Calculated properties

BiIn2TaO8 (space group Cmmm)
functional: r2SCAN
ΔE(VB1–VB2): 0.30 eV